DFT results

cubic CaB6 (calcium boride) (Pm-3m) by r2SCAN → cell volume V 70.93 Å³, number of formula units Z 1